BaSiH3 (#12) | HSE | volume of the conventional unit cell 341.2 Å³ | number of formula units Z 4